* GaS (R3m), carriers: electrons: PBEsol, with HSE06's band energies acoustic-phonon resistivity share ρ_ac/ρ for electrons (nearest 5%) 15 %, m*_DOS (electrons, HSE06 bands) 1.25 m_e
* AtBr5Li6 (C2/m, No. 12): r²SCAN shifted to the HSE06 gap + SOC direct optical absorption onset E_onset at 1 μm⁻¹ 4.64 eV, calculated offset of the absorption onset above the band gap 0.15 eV, direct optical absorption onset E_onset at 10 μm⁻¹ 5.49 eV, 589 nm absorption coefficient due to k-conserving transitions 0.00 per μm, ideal solar cell efficiency η (thickness L = 0.5 μm, direct absorption) 0.0 %
* hafnium silicide Hf2Si (Pnma, No. 62): DFT (r2SCAN) V_zz at the Si nucleus 2.43 ×10²¹ V/m², EFG asymmetry parameter η at the Si site 0.08
* C12H10Cl2N2O2 (P-1, No. 2): r²SCAN+rVV10 number of electrons in occupied 2p states per N atom 3.1, VBM-referenced center of mass of the occupied N 2p partial DOS -4.29 eV, number of electrons in occupied 3p states per Cl atom 5.1, VBM-referenced center of mass of the occupied Cl 3p partial DOS -3.20 eV